Cs₂PbS₂ in P2₁/c | r2SCAN+rVV10 shifted to the HSE06 gap | real part of the refractive index for E ∥ b at 589 nm: 2.25 | refractive index along the c axis at 589 nm: 2.28 | index of refraction for 589 nm light polarized perpendicular to the bc-plane: 2.41
Li₂Tl₂NpTe₄ in C2/m | r2SCAN+rVV10 | E_form: -0.87 eV atom⁻¹
Zr₂Ti₂PbSb in I4mm | GGA-PBEsol | lowest zone-center optical phonon frequency (negative if imaginary): 79.14 cm^-1
Au₈Ag(110) in I4/mmm, 6.1-Å-thick slab | GGA-PBEsol | workfunction: 5.18 eV
Cu₂P₇ in C2/m | r²SCAN | C11: 150 GPa | C12: 40.4 GPa | C13: 41.6 GPa | C22: 175 GPa | C23: 22.4 GPa | C33: 176 GPa
Rb₂K₂OI₂ in I4/mmm, point defect Ba_Rb | r2SCAN+rVV10 with HSE06 band edges (remark: further charges may be stable) | no. of unpaired e⁻ (charge +1): 0.00 | no. of unpaired e⁻ (charge 0): 1
SrZn₂GeSi in I4mm | r²SCAN | DOS(EF): 0.15 per eV per atom
SmNi2P2 in I4/mmm | r²SCAN (remark: metallic, and in good metals electrons carry most of the heat) | carrier thermal conductivity at room temperature according to the Wiedemann–Franz law: 42 W/mK | B/G: 1.64 | compressional wave velocity: 5.96 km s⁻¹ | S-wave velocity VS: 3.46 km s⁻¹ | average sound velocity: 3.84 km s⁻¹ | θD: 470 K | minimum lattice thermal conductivity: 1.2 W/mK
Ba₂H₃Br in P3̄m1, sheared by +3% between the [112̄0] and [11̄00] axes | GGA-PBEsol | strain energy: 1.306 meV atom⁻¹ | shear stress: 0.672 GPa
HfTiS2Se2 in C2/m, sheet, 2 layers | HSE06+D3 | energy of cleavage: 0.28 J/m²
Sr3Zr2O7 in Cmcm, gap: own | MPB, on r2SCAN | short-wavelength limit of anomalous group-velocity dispersion in a waveguide: 673 nm
Zr₄PtCu in Cmmm | MACE-MPA-0 (machine-learned potential) | average volume per atom: 19.8 Å³/atom
Na2SrSnS4 in R3c | r²SCAN | splitting of the top two valence bands: 0.00 eV
C₁₂H₂₀Cl₂PtS₂ in P2₁/c | r2SCAN+rVV10 | energy above the ground-state hull: 73 meV atom⁻¹ | E_coh per atom: 4.35 eV atom⁻¹ | crystal density: 2.27 g cm⁻³ | energy of formation including the spin-orbit interaction: -0.186 eV atom⁻¹
La₄P₃Te in P6₃/mmc | r2SCAN+rVV10 | dNN(La–P): 2.93 Å | dNN(La–Te): 3.32 Å
Mg₂Zn₅S₇ in R3m | SOGGA | electron band mass: 0.19 m_e